DFT results

Task: estimate the r2SCAN with HSE06 band edges result for the point defect Nb_Mo in orthorhombic scandium molybdate (8d: 0.14, 0.4, 0.38).
Answer: E_ZPL (electron capture, initial charge 0) 3.88 eV

Task: estimate the PBEsol+D3(BJ) result for the (11-20) surface of CsLaTe2 [R3m] (4.7 Å film) (remark: doubtful: it includes the strain energy of another functional's geometry).
Answer: E_surf 0.54 J/m^2

Q: What does DFT-HSE06 give for MgV2Te2O10 [P-1]?
A: The calculated E_g (direct) is 3.33 eV, the calculated band gap including spin-orbit coupling is 3.16 eV and the calculated smallest direct gap including spin–orbit coupling (SOC) is 3.32 eV.

Q: What does DFT-r2SCAN give for Al3O3(PO4) [R3m]?
A: The C11 is 310 GPa, the C12 is 119 GPa, the C13 is 123 GPa, the C33 is 347 GPa, the C44 is 93.3 GPa and the C14 is -10.1 GPa.

Task: estimate the DFT-HSE06 result for Na2BiSnCl8 (sodium bismuth tin chloride) [P2/m].
Answer: calculated E_gap 1.02 eV

Q: What does DFT-r2SCAN give for Ca2LaAg3 [Cmmm]?
A: The reflectance dip wavelength is 560 nm and the dip reflectance is 46 %.

Q: What does PET-OMat-S (machine-learned potential) give for YAuAg intermetallic [Cmcm]?
A: The lowest ω_opt(Γ) (< 0 if imaginary) is 54.19 cm^-1.

Task: estimate the MACE-MPA-0+D3(BJ) (machine-learned potential) result for TiSnS4 [P-3m1] (+0.75% biaxial strain in the (0001) plane).
Answer: mean atomic volume 20.5 Å³/atom

Q: What does DFT-r2SCAN give for Mg2RhAu5 intermetallic [Pbam]?
A: The formation energy per atom is -0.41 eV/atom.

Task: estimate the DFT-r2SCAN result for zinc-blende BeSe [F-43m].
Answer: one-dimensional r.m.s. amplitude of vibration of beryllium atoms at 0 K 0.067 Å and one-dimensional r.m.s. amplitude of vibration of selenium atoms at 0 K 0.038 Å

Q: What does r2SCAN+rVV10 give for CdInAsS [R3m]?
A: The distance to the convex hull is 20 meV/atom, the crystal binding energy relative to isolated atoms is 3.08 eV/atom and the calculated density is 5.20 g/cm3.

Q: What does DFT-r2SCAN give for LaSc2Cu4Al intermetallic [R-3m]?
A: The closest Cu–Al contact distance is 2.47 Å, the closest Sc–Cu contact distance is 2.63 Å and the closest La–Cu contact distance is 3.20 Å.

Task: estimate the G0W0 from PBE result for Ba2HgS5 (barium mercury sulfide) [Pnma] (geometry optimized at the r²SCAN+rVV10 level).
Answer: calculated E_g (direct) 3.03 eV

Q: What does r2SCAN with HSE06 band edges give for the point defect v_B in Ba2Mg(BO3)2 [R-3m] (remark: further charges may be stable)?
A: The trap level E_t − E_v (3-/2-) is 2.70 eV and the trap depth E_c − E_t (3-/2-) is 3.91 eV.

Task: estimate the DFT-r2SCAN result for CaAlF6 (calcium aluminum fluoride) [Fm-3m].
Answer: magnetization 0.089 T and spin polarization at E_F -100 %

Q: What does r2SCAN+U with independent particles and r2SCAN+U's gap give for Magnéli phase tetravanadium heptoxide?
A: The difference in optical absorption threshold between polarizations is 0.17 eV, the IPA optical dielectric constant is 11.36 and the absorption coefficient at 589 nm is 13.77 per μm.

Task: estimate the a dielectric-dependent hybrid with spin–orbit coupling result for K0.5Ag0.5Nb0.5Sb0.5O3/KNbO3 on KNbO3(001) (remark: this method failed a lab check: barrier for electrons).
Answer: electron barrier from the first layer into the second layer -1.127 eV

Q: What does DFT-r2SCAN give for CaNiAl5 intermetallic [P4/mmm]?
A: The mean atoms-in-molecules (AIM) charge on Ca is 1.13 e, the mean atoms-in-molecules (AIM) charge on Ni is -3.44 e and the mean atoms-in-molecules (AIM) charge on Al is 0.46 e.

Q: What does r2SCAN+rVV10 give for Ac5SiSe4 [I4/m]?
A: The calculated density is 7.69 g/cm3, the energy above the convex hull of competing phases is 0 meV/atom, the crystal binding energy relative to isolated atoms is 5.43 eV/atom and the DOS at E_F is 0.42 per eV per atom.

Q: What does DFT-r2SCAN give for BiZnO3 (bismuth zinc oxide) [R3]?
A: The n(Bi 6s) per atom summed over filled states is 1.4, the centroid of the occupied Bi 6s PDOS (E_VBM = 0) is -9.12 eV, the n(Bi 6p) per atom summed over filled states is 1.2, the centroid of the occupied Bi 6p PDOS (E_VBM = 0) is -4.52 eV, the n(Zn 3d) per atom summed over filled states is 9.9 and the centroid of the occupied Zn 3d PDOS (E_VBM = 0) is -5.07 eV.

Task: estimate the vdW-DF3-opt2 result for Cs2NaS [P63/mmc].
Answer: magnetic moment 0.00 Bohr magnetons per atom

Q: What does SCAN give for SrBaAgBi [F-43m]?
A: The mean atomic volume is 34.3 Å³/atom.

Task: estimate the DFT-r2SCAN result for Ti3GaC (titanium gallium carbide) [Cmcm] (uniaxial strain ε = -2.4% along [001]).
Answer: lowest ω_opt(Γ) (< 0 if imaginary) 140.8 cm^-1

Task: estimate the HSE06+D3 result for a sheet of Bi2STeI2 [Pm] (3 layers).
Answer: cleavage energy E_cl 0.18 J/m^2